Simulation summary

compound & space group & theory & result \\
\hline
CuMnGaTe4 & P4122 & r²SCAN+rVV10 & unit cell volume (Z = 4) 717.4 Å³ \\
ScMoC$_{2}$ & No. 194 & DFT-PBEsol & cell volume 86.72 Å³; number of atoms in the cell 8 \\
AgCdInS$_{3}$ & No. 8 & SCAN+rVV10 & cell volume V 293.2 Å³; number of atoms in the cell 12 \\
SnSi$_{5}$C$_{6}$ & No. 156 & PET-OMat-S (machine-learned potential) & unit cell volume (12 atoms) 136.9 Å³; volume per atom 11.41 Å³ \\
CsGaCl$_{4}$ & No. 11 & optB86b-vdW & volume of the unit cell (Z = 2) 368.5 Å³ \\
Au3In4 & C2/m & SevenNet-0 (machine-learned potential) & unit cell volume (14 atoms) 338.2 Å³ \\
K2TiO3 & Cmcm & DFT-HSE06 & unit-cell volume 383.5 Å³; number of formula units Z 4 \\
ZnPdCu$_{2}$ & No. 123 & r²SCAN+SOC & volume of the conventional unit cell 51.04 Å³; number of atoms in the cell 4 \\
alpha′-Ag$_{3}$In & No. 221 & DFT-r2SCAN & volume of the unit cell (4 atoms) 73.36 Å³ \\
L12 Cu$_{3}$Zn & - & DFT-r2SCAN & volume of the unit cell 47.89 Å³; number of formula units Z 1 \\
zinc-blende Si$_{0.5}$Ge$_{0.5}$ & No. 216 & DFT-r2SCAN & unit cell volume (8 atoms) 170.4 Å³ \\
Ag$_{2}$HgPbSe$_{2}$Te$_{2}$ & No. 42 & DFT-PBEsol & unit-cell volume (Z = 4) 985.7 Å³ \\
BiTeI & No. 62 & r²SCAN+rVV10 & cell volume (Z = 4) 453.4 Å³ \\
Ba$_{2}$Pt$_{3}$AgSn$_{4}$ & No. 115 & DFT-PBEsol & conventional cell volume (10 atoms) 240.4 Å³ \\
LiCa2NS & P4/mmm & WC & conventional cell volume 86.17 Å³; number of formula units Z 1 \\
W$_{3}$MoS$_{6}$Te$_{2}$ & No. 6 & r²SCAN+D3(BJ) & cell volume 239.9 Å³; number of formula units Z 1; volume per atom 19.99 Å³ \\